Computed values

Nb₁₂WAl₃ (Pmmm, #47) | r2SCAN meta-GGA | elastic shear modulus 62.0 GPa | Young's modulus E 167 GPa | Poisson coefficient 0.34 | theoretical density 8.19 g/cm3 | bulk modulus −V(∂P/∂V) 177 GPa | universal elastic anisotropy (A_U) 0.52